Computed values

1. Ni3Sn-type lanthanum trialuminide in P63/mmc: AM05 conventional cell volume (8 atoms) 172.9 Å³
2. Ta2MoCN2 in Amm2: PBEsol conventional cell volume (Z = 2) 134.4 Å³
3. Pt3Ni4 in R3: HSE06 unit cell volume (hexagonal axes) 281.2 Å³, number of formula units Z 3, volume per atom 13.39 Å³
4. Ga5InAs6 in P3m1: PBEsol unit cell volume 286.3 Å³, number of atoms in the cell 12
5. Sr5CaGe2O2 in I4/mmm: r2SCAN unit cell volume 497.0 Å³, number of atoms in the cell 20, volume per atom 24.85 Å³
6. YGa2 in P6/mmm: r2SCAN unit cell volume (3 atoms) 62.48 Å³, volume per atom 20.83 Å³
7. CuFeF5 in C2/c: PBE cell volume V 531.7 Å³, number of formula units Z 4
8. Ge2Si5C in P3m1: PBEsol unit cell volume (8 atoms) 144.1 Å³
9. InTi5S8 in C2/m: r2SCAN cell volume 526.1 Å³, number of formula units Z 2, volume per atom 18.79 Å³
10. Na3In2Cl5 in C2/m: PET-OMat-S (machine-learned potential) cell volume V 545.3 Å³, number of formula units Z 2
11. LiAlMo4O8 in F-43m: HSE06 conventional cell volume 585.2 Å³, number of formula units Z 4
12. Mn2Ni3Cu in P4/mmm: PBEsol unit cell volume 68.24 Å³, number of formula units Z 1
13. Gd3Co2Ge4 in C2/m: r2SCAN unit cell volume 346.1 Å³, number of atoms in the cell 18, volume per atom 19.23 Å³
14. Ni5GaTe2 in I4/mmm: r2SCAN+rVV10 unit cell volume (16 atoms) 258.1 Å³, volume per atom 16.13 Å³
15. InCuS2 in P3m1: PBEsol cell volume 75.59 Å³, number of formula units Z 1, volume per atom 18.90 Å³
16. RuPtNiAl in F-43m: r2SCAN unit cell volume 215.4 Å³, number of atoms in the cell 16
17. AlNbO4 in P2/c: vdW-DF2 unit cell volume 128.3 Å³, number of formula units Z 2
18. AgLuS2 in I41md: r2SCAN+rVV10 volume of the conventional unit cell 330.7 Å³, number of formula units Z 4
19. NiSiP2 in Ima2: MACE-MPA-0 (machine-learned potential) cell volume 539.3 Å³, number of formula units Z 8, volume per atom 16.85 Å³
20. Na2Cu4S3 in C2/m: r2SCAN unit-cell volume (Z = 4) 587.9 Å³
21. LaCo2Sn2B in P4/mmm: HSE06 volume of the conventional unit cell (Z = 1) 106.5 Å³, volume per atom 17.75 Å³
22. cubic rubidium hexafluoromanganate(IV): r2SCAN volume of the unit cell (36 atoms) 606.2 Å³
23. Be2Zn3S5 in R3m: r2SCAN volume of the conventional unit cell (hexagonal axes, Z = 3) 525.5 Å³, volume per atom 17.52 Å³
24. Ti4V2N3S3 in C2/c: r2SCAN unit-cell volume 574.6 Å³, number of formula units Z 4